TlSrCl3 (Cmcm); r2SCAN+rVV10 shifted to the HSE06 gap; direct optical absorption onset E_onset at 1 μm⁻¹ 5.18 eV; calculated energy difference ΔE (absorption onset minus band gap) 0.29 eV; direct optical absorption onset E_onset at 10 μm⁻¹ 5.79 eV; absorption coefficient at 589 nm from direct transitions 0.00 per μm; ideal solar conversion efficiency of a 0.5 micron thick PV cell without phonon-assisted absorption 0.0 %